DFT results

## rhombohedral ordered In$_{0.5}$Ga$_{0.5}$P$_{0.5}$Sb$_{0.5}$ (R3m)
MACE-MPA-0 (machine-learned potential) results
cell volume V (hexagonal axes, 12 atoms): 336.0 Å³
volume per atom: 28.00 Å³